First-principles data

| formula | space group | case | method | azimuthally averaged tensile surface stress [N/m] |
|---|---|---|---|---|
| YRhGa | Pnma | (001) facet, terminated by Y over Rh | DFT (r2SCAN) | 1.4 |
| MnS2 | Pnnm | (101) facet, terminated by S over Mn | DFT (r2SCAN) | 2.4 |